Computed values

Cu₂Y₅Te (I4/mcm) by r²SCAN => electrons per atom (filled shells, Te 5p) 4.4, band centre from the Fermi level (filled shells, Te 5p) -4.51 eV
Y4Sb3Se (Pmm2) by PBEsol => energy of formation -1.28 eV/atom